compound & symmetry & method & result \\
\hline
orthorhombic Al1 C2 Li1 N4 & Pbcn, No. 60 & r2SCAN & unit-cell volume (32 atoms) 316.2 Å³ \\
monoclinic Ba2 Bi2 O2 Te3 & C2/m, No. 12 & r2SCAN+rVV10 & cell volume V 539.5 Å³; number of formula units Z 2 \\
monoclinic magnesium thioaluminate (MgAl$_{2}$S$_{4}$) & C2/m, No. 12 & r2SCAN+rVV10 & conventional cell volume (14 atoms) 251.9 Å³; volume per atom 17.99 Å³ \\
triclinic Ge1 I1 Te1 & P-1, No. 2 & PET-MAD-S 1.6+D3(BJ) (machine-learned potential) & unit cell volume 219.0 Å³; number of formula units Z 2; volume per atom 36.51 Å³ \\
orthorhombic Ag1 In1 S1 Te1 & I2$_{1}$2$_{1}$2$_{1}$, No. 24 & PBEsol & conventional cell volume (16 atoms) 448.4 Å³ \\
KTe3O6F & R-3 & r2SCAN & volume of the unit cell (hexagonal axes, 66 atoms) 1095 Å³ \\
Mg3LaZr2 & P4/mmm & r2SCAN & unit cell volume 147.2 Å³; number of formula units Z 1 \\
Rb2CuVS4 & Fddd & r2SCAN & unit-cell volume (Z = 8) 1721 Å³; volume per atom 26.89 Å³ \\